First-principles data

Calculations on tetragonal Ag2MgGeSe4 (I-4) with r2SCAN+SOC (remark: The undoped crystal's own electrons and holes change the coefficient by 10 μV/K or more up to 10¹⁸ per cm³ at 900 K, and the second set's often at heavier doping and lower temperature too. Those values hang on the gap, and on giving electrons and holes the same relaxation time. r2SCAN usually makes a gap too narrow. HSE06 gives these bands a gap of 1.54 eV) yield a Seebeck tensor component Saa at 600 K without doping of -640 uV/K, a Seebeck tensor component Saa at 900 K without doping of -440 uV/K, an undoped thermopower at 600 K with ∇T along c of -619 uV/K and an undoped thermopower at 900 K with ∇T along c of -435 uV/K.

Calculations on monoclinic ordered Sn0.375Ge0.625 (Cm) ((001) plane strained biaxially by +3%) with PBEsol (remark: without LO-TO splitting) yield an ω_max(Γ) of 242 cm^-1.

With SevenNet-0+D3(BJ) (machine-learned potential), we obtain for monoclinic HfZrSSe3 (Pm) a bulk modulus B0 of 34 GPa.

With r2SCAN+rVV10, we obtain for tetragonal Fr2AgBr4 (I4/mmm) a ħω_p of 1.63 eV, an rms band velocity at the Fermi level of 2.90 ×10⁵ m/s, a figure of merit ρ0λ of 61.5 ×10⁻¹⁶ Ω m², a lowest free-carrier plasma energy of 0.35 eV, a largest principal plasma frequency of 1.98 eV and a resistivity scaling figure of merit ρλ for the best axis of 42.0 ×10⁻¹⁶ Ω m².

With r2SCAN, we obtain for the (010) surface of baddeleyite-type TiO2 (P21/c) (ending in half a plane of O over O) an average surface stress (fxx + fyy)/2 (positive in tension) of 0.5 N/m.

Calculations on monoclinic USc2NbC4 (P2/m) with r2SCAN yield a DOS at EF with SOC of 0.51 per eV per atom.

With r2SCAN, we obtain for rhombohedral Sc4MgPdAl2 (R-3m) a volume of 19.8 Å³/atom.

With r2SCAN, we obtain for YP5O14 (C2/c) a wavenumber of the most intense infrared band of 987 cm^-1, an intensity of the strongest infrared line of 1282 km/mol, an infrared intensity sum of 15527 km/mol and a wavenumber of the highest-lying longitudinal polar phonon of 1401 cm^-1.

With SOGGA11, we obtain for Al2BP3 (Imm2) (+0.75% biaxial strain in the (001) plane) a computed direct gap Eg,dir of 0.683 eV.

Calculations on orthorhombic ordered Sr2Al2.5Ga0.5 (Amm2) with PBEsol yield a volume of 29.0 Å³/atom.

With r2SCAN, we obtain for trigonal Mo2Cr (P-3m1) a reflectance at 450 nm of 59 %, a reflectance at 550 nm of 62 %, a reflectance at 633 nm of 68 % and a reflectance at 650 nm of 68 %.

With r2SCAN+U, we obtain for triclinic BaMoF6 (P-1) a minimum molybdenum–fluorine bond distance d_min of 1.94 Å and a minimum barium–fluorine bond distance d_min of 2.76 Å.

With r2SCAN, we obtain for monoclinic Ca3InSn3 (C2/m) a 5p-projected electron count per Sn site in the occupied bands of 3.4 and an occupied Sn 5p band centre relative to EF of -2.34 eV.

Calculations on MgMnI4 (R-3m) with HSE06 yield a computed direct gap Eg^dir of 4.10 eV and a computed Eg^SOC of 2.97 eV.

Calculations on V3Sb(PO4)4 (Pm) with r2SCAN+U yield a modulus of the V atomic spin moment with SO coupling of 1.53 μ_B and a total spin magnetization with SOC of 6.00 μB per formula unit.

With r2SCAN, we obtain for LaPtSn (P-6m2) (-2.4% biaxial strain in the (11-20) plane) a lowest optical phonon frequency at Γ (imaginary shown as negative) of 81.44 cm^-1.

With r2SCAN, we obtain for K2EuTa5O15 (Pbam) an energy above hull (E_hull) of 0.0 meV/atom, a cohesive energy of 6.84 eV per atom, a mass density of 7.40 g/cm³ and a ΔEf with SOC of -3.087 eV per atom.

With r2SCAN, we obtain for LaRhPF (P4/nmm) a real permittivity ε′ at 633 nm of 6.4 and an imaginary part of the dielectric constant at a wavelength of 633 nm of 13.

Calculations on cubic ZrOsCoGa (F-43m) with optPBE-vdW yield a bulk modulus B0 of 187 GPa.

With rVV10, we obtain for monoclinic CF2OS (P2_1/c) ((010) plane strained biaxially by -2.25%) (remark: doubtful) a hole eff. mass (directional harmonic avg.) of 2.860 m_0.

With r2SCAN, we obtain for monoclinic ordered CaSe0.2S0.8 (C2/m) a root mean square displacement (RMSD) of S along the crystallographic a axis at 298 K of 0.087 Å, an RMS atomic displacement (S, b axis, 298 K) of 0.087 Å and an rms vibrational amplitude of sulfur in the c direction at 298 K of 0.087 Å.

With r2SCAN+SOC, we obtain for p-type conduction in post-aragonite SrCO3 a thermoelectric power (TEP) at 900 K with doping of 1e+18 per cubic centimetre of 779 uV/K, a thermoelectric power (TEP) at 900 K with doping of 1e+19 per cubic centimetre of 581 uV/K, a thermoelectric power (TEP) at 900 K with doping of 1e+20 per cubic centimetre of 384 uV/K and a thermoelectric power (TEP) at 900 K with doping of 1e+21 per cubic centimetre of 195 uV/K.

With r2SCAN, we obtain for hexagonal Ba3GaN3 (P6_3/m) (calculated at 600 K) a size of cubic forces relative to harmonic forces in per cent for classical thermal motion of 29, a four-phonon share of heat-carrying phonon scattering in per cent of 16 and a Wigner coherence term as a percentage of total κL of 22.

With r2SCAN, we obtain for hexagonal Y3Mg3PdGe2 (P-62m) a reflectance dip wavelength of 520 nm and a reflectance at the local minimum of the reflection spectrum of 47 %.

With r2SCAN+rVV10, we obtain for the tetragonal CuAl2(101)/rock-salt MgO(100) interface a shortest film–substrate distance of 1.91 Å and a dipole potential step across the interface of 2.39 eV.

With r2SCAN, we obtain for monoclinic Ti5Bi2 (C2/m) a shear modulus μ of 58.9 GPa, an elastic modulus of 149 GPa, a Poisson ratio of 0.27, a mass density of 8.19 g/cm³, a hydrostatic bulk modulus of 106 GPa and a universal anisotropic index of 0.42.

Calculations on Ba2Mo3O10 (C2/m) with r2SCAN+U yield an elastic stiffness C46 of -0.2 GPa.

With r2SCAN, we obtain for tetragonal BaSrIrO4 (I4mm) a Ba 5d partial density of states at the Fermi level per eV per Ba atom of 0.038, a Sr 4d partial density of states at the Fermi level per eV per Sr atom of 0.045, an Ir 5d partial density of states at the Fermi level per eV per Ir atom of 1.24 and an O 2p partial density of states at the Fermi level per eV per O atom of 0.20.

Calculations on PmPd2Tl (Fm-3m) with r2SCAN yield a mass density of 11.36 g/cm³, an E_compound − E_competing phases of 48 meV/atom and a DOS at the Fermi level of 0.58 per eV per atom.

With HSE06, we obtain for RuWNiCuAl4 (Fmm2) a N(E) within ~0.4 eV of EF of 0.244 states/eV per atom.

With r2SCAN, we obtain for orthorhombic Y2Zn2Sn (Cmmm) an elastic stiffness C11 of 149 GPa, an elastic stiffness C12 of 38.5 GPa, an elastic stiffness C13 of 51.2 GPa, an elastic stiffness C22 of 134 GPa, an elastic stiffness C23 of 51.5 GPa and an elastic stiffness C33 of 84.5 GPa.

With rev-vdW-DF2, we obtain for orthorhombic WMoRuPt (Ama2) a N(E) within ~0.2 eV of EF of 0.706 states/eV per atom.